DFT results

We ran HSE06 on triclinic Be7ZnSi8As4P12 (P1) and found that its magnetic moment is 0.00 μB per formula unit. We ran r2SCAN on trigonal La2UO6 (P-3m1) and found that its magnetic moment is 0.00 μB per formula unit. When orthorhombic Pd4Ge (Cmmm) is calculated with r2SCAN, the magnetic moment is 0.00 μB per formula unit. We ran r2SCAN+rVV10 on tetragonal K2Ru3Rh3P5 (I-4m2) and found that its magnetic moment is 0.00 μB per formula unit. We ran r2SCAN on CaIr4ZnB4 (F222) and found that its magnetic moment is 0.00 μB per formula unit. We ran revPBE on L10 FePt (P4/mmm) and found that its magnetic moment is 3.35 μB per formula unit. We ran r2SCAN on CuBO2 (I-4) and found that its magnetic moment is 0.00 μB per formula unit. We ran r2SCAN on tetragonal CeRu2Si2 (I4/mmm) and found that its magnetic moment is 0.9 μB per formula unit.